DFT results

| Formula | Symmetry | Theory | Result |
|---|---|---|---|
| CaZn2In | Fm-3m | r2SCAN-L | cell volume 328.8 Å³; number of formula units Z 4 |
| Ni3PdB2 | Pm | r2SCAN meta-GGA | cell volume 60.54 Å³; number of formula units Z 1 |
| orthorhombic CdAgCsO2 | Cmme | r2SCAN meta-GGA | cell volume 423.8 Å³; number of atoms in the cell 20; volume per atom 21.19 Å³ |
| GeO2 | P43212 | vdW-DF-cx | cell volume (12 atoms) 167.7 Å³ |
| trigonal GaInSeTe | P3m1 | PBE+D3(BJ) | cell volume 237.9 Å³; number of atoms in the cell 8 |
| orthorhombic CoK3F6 | Cmmm | r2SCAN+U | cell volume 662.0 Å³; number of formula units Z 4 |
| RbCuTe | P-6m2 | DFT (PBEsol) | cell volume (3 atoms) 90.07 Å³; volume per atom 30.02 Å³ |
| monoclinic PdMnP2O7 | C2/c | PBE+U | cell volume 625.7 Å³; number of formula units Z 4 |
| tetragonal SnZrTe | P4/nmm | r2SCAN meta-GGA | cell volume 147.3 Å³; number of atoms in the cell 6 |
| orthorhombic PtNb4 | Fmmm | r2SCAN meta-GGA | cell volume 347.7 Å³; number of formula units Z 4; volume per atom 17.38 Å³ |
| TiMo | Amm2 | r2SCAN meta-GGA | cell volume 254.7 Å³; number of formula units Z 8; volume per atom 15.92 Å³ |
| orthorhombic Al2Te2S | Imm2 | r2SCAN+rVV10 | cell volume (Z = 4) 601.2 Å³ |
| cubic Ni2CoMn | F-43m | DFT (PBEsol) | cell volume 175.1 Å³; number of atoms in the cell 16 |
| tetragonal Y2PoO2 | I4/mmm | HSE06 hybrid DFT | cell volume (Z = 2) 197.4 Å³ |
| orthorhombic NiW2B2 | Immm | r2SCAN meta-GGA | cell volume 102.3 Å³; number of formula units Z 2; volume per atom 10.23 Å³ |
| tetragonal ZnZrTi2 | P4mm | vdW-DF3-opt2 | cell volume 70.00 Å³; number of formula units Z 1; volume per atom 17.50 Å³ |
| orthorhombic GaSc6P2 | Immm | r2SCAN meta-GGA | cell volume 712.8 Å³; number of formula units Z 4 |
| tetragonal RuMoV2 | P4/mmm | MACE-MPA-0 (machine-learned potential) | cell volume (4 atoms) 56.76 Å³ |
| TiPt2Cu | I4/mmm | EAM (force field) | cell volume 115.1 Å³; number of atoms in the cell 8; volume per atom 14.39 Å³ |
| ZnGa2Te4 | P-42m | r2SCAN50 | cell volume 208.6 Å³; number of formula units Z 1 |
| α-CdSO4 | - | r2SCAN meta-GGA | cell volume (12 atoms) 146.9 Å³ |
| hexagonal HgO | - | r2SCAN+rVV10 | cell volume 96.52 Å³; number of formula units Z 3 |
| tetragonal NiH | P42/mmc | DFT (PBE) | cell volume 28.23 Å³; number of atoms in the cell 4; volume per atom 7.057 Å³ |
| trigonal CdSb4Se7 | P-3m1 | r2SCAN+rVV10 | cell volume 317.3 Å³; number of atoms in the cell 12 |